Simulation summary

We ran DFT (PBEsol) on Al2InTi3 (P4/mmm) and found that its cell volume V is 99.89 Å³ and its number of formula units Z is 1.

We ran DFT (PBEsol) on Pt4HfYSi2 (P-6m2) and found that its cell volume V is 135.4 Å³ and its number of formula units Z is 1.

We ran DFT (PBEsol) on Sn3Ge4C (P3m1) and found that its cell volume V is 190.3 Å³ and its number of formula units Z is 1.

We ran GFN1-xTB (tight binding) on Ti2Se (P-3m1) (remark: doubtful: it relaxed to a cell whose proportions differ from the given one's by over 8%) and found that its cell volume V is 59.13 Å³ and its number of atoms in the cell is 3.

When CrNi4 (I4/m) is calculated with TM, the cell volume V (10 atoms) is 104.3 Å³.

When Sb4Se3Te3 (C2/m) is calculated with rev-vdW-DF2, the cell volume V (20 atoms) is 597.8 Å³.

We ran LAK on Ru3TiC (Pm-3m) and found that its cell volume V (Z = 1) is 66.21 Å³.

We ran rigid-ion Morse (force field) on LiNbO3-type SnZnO3 (R3c) and found that its cell volume V (hexagonal axes, Z = 6) is 330.9 Å³.

When Nb2Ba2TeO10 (Pbca) is calculated with r2SCAN meta-GGA, the cell volume V (Z = 4) is 904.2 Å³ and the volume per atom is 15.07 Å³.

When ZnPd3Fe2 (P4/mmm) is calculated with HSEsol, the cell volume V (Z = 1) is 81.97 Å³.

When Lu4CNO2 (I4/mmm) is calculated with MACE-MPA-0 (machine-learned potential), the cell volume V is 217.0 Å³, the number of formula units Z is 2 and the volume per atom is 13.56 Å³.

We ran r2SCAN+D4 on 2H-CdI2 (P-3m1) and found that its cell volume V is 109.9 Å³, its number of atoms in the cell is 3 and its volume per atom is 36.64 Å³.

When Sn2STe (R-3m) is calculated with r2SCAN+rVV10, the cell volume V (hexagonal axes, 12 atoms) is 332.9 Å³.

We ran r2SCAN meta-GGA on Ir4MnGe6 (I-42m) (remark: not the ground state) and found that its cell volume V is 379.2 Å³ and its number of formula units Z is 2.

We ran SCC-DFTB (tight binding) on Si (Ia-3) and found that its cell volume V (16 atoms) is 296.3 Å³.

When Hf3Si4AsTe (Pmmn) is calculated with r2SCAN meta-GGA, the cell volume V is 340.7 Å³ and the number of atoms in the cell is 18.

We ran PBEsol+D3(BJ) on Bi2Au2RbCs3 (Pm) (remark: doubtful: it relaxed to a cell whose proportions differ from the given one's by over 8%) and found that its cell volume V is 291.4 Å³ and its number of atoms in the cell is 8.

We ran GFN1-xTB (tight binding) on PtWSe4 (P3m1) and found that its cell volume V (6 atoms) is 108.8 Å³.

When Pd9MoTa2 (P4/mmm) is calculated with DFT (PBEsol), the cell volume V (Z = 1) is 179.9 Å³.

When VW3Co4Ge4 (Pm) is calculated with HSE06 hybrid DFT, the cell volume V is 154.9 Å³ and the number of formula units Z is 1.

We ran r2SCAN+rVV10 on Mg3Cd2S2Te3 (R3m) and found that its cell volume V (hexagonal axes, 30 atoms) is 887.9 Å³.

When Zr4P3O (Cmmm) is calculated with DFT (PBEsol), the cell volume V is 263.4 Å³, the number of atoms in the cell is 16 and the volume per atom is 16.46 Å³.

When AlAuLi2As2 (R3m) is calculated with DFT (PBEsol), the cell volume V (hexagonal axes, Z = 3) is 327.5 Å³.

When Ba3CaO4 (Pm-3m) is calculated with r2SCAN meta-GGA, the cell volume V is 158.1 Å³ and the number of formula units Z is 1.